rhombohedral BaSr3Te2Se2 [R-3m] by r2SCANh → unit cell volume (hexagonal axes) 1718 Å³, number of formula units Z 6
rhombohedral W4Ti [R-3m] by DFT (PBEsol) → unit cell volume (hexagonal axes) 233.7 Å³, number of formula units Z 3
monoclinic Zn7Se2S4Te [Cm] by hybrid DFT (HSE06) → unit cell volume 616.3 Å³, number of atoms in the cell 28
tetragonal GeTaO4F [P4/n] by hybrid DFT (HSE06) → unit cell volume (14 atoms) 194.0 Å³
monoclinic In5AlP6 [Pm] by PET-MAD-S 1.6 (machine-learned potential) → unit cell volume (12 atoms) 297.2 Å³, volume per atom 24.77 Å³
HfTiSi2 [P21/m] by DFT (PBEsol) → unit cell volume 125.3 Å³, number of formula units Z 2
orthorhombic Ba2F5 [Ibam] by r2SCAN+rVV10 → unit cell volume (28 atoms) 465.6 Å³
trigonal Co2IrSi6 [P-3m1] by PET-OMat-S (machine-learned potential) → unit cell volume 124.3 Å³, number of atoms in the cell 9
cubic AuCuGaAl [F-43m] by SCAN → unit cell volume (Z = 4) 233.9 Å³
orthorhombic BaZnOSe [Cmcm] by DFT (r2SCAN) → unit cell volume 334.9 Å³, number of formula units Z 4
monoclinic FrRbK2Cl4 [P2/m] by DFT (PBEsol) → unit cell volume 278.4 Å³, number of formula units Z 1
CuTaS3 [Pnma] by r2SCAN+rVV10 → unit cell volume (20 atoms) 388.6 Å³